First-principles data

formula, symmetry, theory, result
monoclinic Ge9Sb3Ti20, "Pm, monoclinic", DFT-r2SCAN, unit cell volume 535.4 Å³; number of formula units Z 1
tetragonal CuMo2Rh, "P4mm, tetragonal", DFT-PBEsol, unit cell volume 56.08 Å³; number of atoms in the cell 4; volume per atom 14.02 Å³